DFT results

1. monoclinic Sb2Te in P21/m: rev-vdW-DF2 mass density 6.29 g/cm3, density of states at the Fermi level 0.22 per eV per atom
2. amorphous Ge21Te51Se28: r2SCAN+rVV10 (remark: a learned potential made the glass) ρ 5.01 g/cm3
3. a-Sb–Te–S (24 at.% Sb, 17 at.% Te and 59 at.% S): r2SCAN+rVV10 ρ 4.074 g/cm3, avg. bond length 2.487 Å, ΔEf -0.068 eV/atom
4. cubic Be3N2 in Ia-3: r2SCAN+rVV10 mass density 2.75 g/cm3, signed distance to the hull of all other phases (positive above) -1242 meV/atom, cohesive energy (E_coh) 5.51 eV/atom [experiment: density = 2.71 g/cm³ (cubic)]
5. orthorhombic Na2TiO3 in Imm2: r²SCAN mass density 3.383 g/cm3, average distance from each atom to its closest neighbor 2.008 Å, lattice parameter a 2.946 Å, lattice parameter b 9.684 Å, c 4.881 Å, average distance from the Na site to its 6 nearest neighbors 2.380 Å [experiment: Na2TiO3 (phase not stated): density = 3.19 g/cm³]
6. rhombohedral In3Te2 in R-3m: vdW-DF3-opt2 mass density 6.44 g/cm3, signed distance to the hull of all other phases (positive above) -11 meV/atom, density of states at the Fermi level 0.39 per eV per atom
7. Cu2SiSe3 in P31: r2SCAN+D4 mass density 5.31 g/cm3, signed distance to the hull of all other phases (positive above) 23 meV/atom [experiment: Cu2SiSe3 (β, monoclinic, Cc): density = 5.15 g/cm³]
8. cubic Ti4RuGe in F-43m: r²SCAN mass density 6.06 g/cm3, signed distance to the hull of all other phases (positive above) 220 meV/atom, cohesive energy (E_coh) 5.22 eV/atom, density of states at the Fermi level 1.03 per eV per atom
9. Zn4Ta3NF20 in C2/m: r²SCAN mass density 4.56 g/cm3, signed distance to the hull of all other phases (positive above) 32 meV/atom, cohesive energy (E_coh) 4.82 eV/atom
10. orthorhombic BaNiH4 in Cmcm: r²SCAN mass density 4.83 g/cm3, signed distance to the hull of all other phases (positive above) 33 meV/atom, cohesive energy (E_coh) 3.06 eV/atom, density of states at the Fermi level 0.03 per eV per atom
11. orthorhombic MgAuScSiS4 in Pnnm: r2SCAN+rVV10 mass density 3.46 g/cm3, signed distance to the hull of all other phases (positive above) 263 meV/atom, cohesive energy (E_coh) 4.46 eV/atom
12. cubic Li2PdSi in F-43m: r²SCAN mass density 4.78 g/cm3, signed distance to the hull of all other phases (positive above) 11 meV/atom, cohesive energy (E_coh) 3.52 eV/atom, density of states at the Fermi level 0.32 per eV per atom
13. amorphous zirconium silicon oxide (Si/(Zr+Si) = 0.3): r2SCAN+rVV10 (remark: a learned potential made the glass) ρ 4.505 g/cm3, Young's modulus (Y) 107.124 GPa, cation coordination number (mean) 5.675, avg. bond length 2.024 Å, ΔEf -3.416 eV/atom
14. monoclinic SiO2 in C2: r²SCAN mass density 2.199 g/cm3, average distance from each atom to its closest neighbor 1.611 Å, lattice parameter a 5.070 Å, lattice parameter b 8.629 Å, c 8.302 Å, lattice angle β of the conventional cell 92.07 degrees [experiment: SiO2 (phase not stated): density = 2.65 g/cm³ (crystalline)]
15. orthorhombic Ba3PbTe4 in Cmcm: r2SCAN+rVV10 mass density 5.72 g/cm3, signed distance to the hull of all other phases (positive above) 29 meV/atom, cohesive energy (E_coh) 4.15 eV/atom
16. monoclinic BiAuHfTe4 in Cm: r2SCAN+rVV10 mass density 8.19 g/cm3, signed distance to the hull of all other phases (positive above) 67 meV/atom, cohesive energy (E_coh) 3.75 eV/atom
17. orthorhombic LuGe in Cmcm: r²SCAN mass density 9.810 g/cm3, average distance from each atom to its closest neighbor 2.769 Å, lattice parameter a 4.137 Å, lattice parameter b 10.45 Å, c 3.878 Å, average distance from the Lu site to its 7 nearest neighbors 2.953 Å
18. orthorhombic SiPtGe in Pnma: r²SCAN mass density 9.221 g/cm3, average distance from each atom to its closest neighbor 2.408 Å, lattice parameter a 8.711 Å, lattice parameter b 3.780 Å, c 6.471 Å, average distance from the Pt site to its 9 nearest neighbors 2.753 Å
19. orthorhombic Ti2VMo9 in Immm: r²SCAN mass density 9.098 g/cm3, average distance from each atom to its closest neighbor 2.695 Å, lattice parameter a 4.432 Å, lattice parameter b 6.265 Å, c 13.28 Å, average distance d_avg from V to the 8 nearest atoms 2.692 Å
20. LaMg4In2 in P42/mnm: r²SCAN (remark: elastically unstable) mass density 4.35 g/cm3
21. wurtzite BP: r²SCAN mass density 2.97 g/cm3, signed distance to the hull of all other phases (positive above) 14 meV/atom, cohesive energy (E_coh) 5.26 eV/atom [experiment: BP (cubic, F-43m): density = 2.97 g/cm³ (theoretical density); BP (zincblende, F-43m): cohesive energy = 5.2 eV per atom]
22. a-ZrAlOx (Zr:Al = 84:16): r2SCAN+rVV10 (remark: a learned potential made the glass) ρ 5.16 g/cm3
23. orthorhombic Te2Se in Pnnm: r2SCAN+D3(BJ) mass density 5.599 g/cm3, average distance from each atom to its closest neighbor 2.776 Å, lattice parameter a 5.055 Å, lattice parameter b 9.855 Å, c 3.979 Å, minimum pair distance r_min around Te sites 2.745 Å
24. BiRuO4 in P2/c: r²SCAN mass density 8.11 g/cm3, signed distance to the hull of all other phases (positive above) 30 meV/atom, cohesive energy (E_coh) 4.49 eV/atom